Simulation summary

According to DFT-r2SCAN, monoclinic rubidium chromium sulfide RbCr5S8 (C2/m, no. 12) (at 600 kelvin) has a median speed (heat carriers along the best direction) of 2.1 km/s and a median lifetime (heat carriers along the best direction) of 2.6 ps.
At the DFT-r2SCAN level, tetragonal CaYbH2Cl2 (P4mm, no. 99) (at 300 kelvin) shows a median speed (heat carriers along the worst direction) of 1.6 km/s and a median lifetime (heat carriers along the worst direction) of 10 ps.
At the DFT-r2SCAN level, epsilon-Mg2(PO4)(OH) (at 300 kelvin) shows a median speed (heat carriers) of 4.0 km/s and a median lifetime (heat carriers) of 6.7 ps.
According to r2SCAN+rVV10, CsHoZnSe3 (Cmcm) (at 300 K) has a median speed (heat carriers along the worst direction) of 1.1 km/s and a median lifetime (heat carriers along the worst direction) of 16 ps.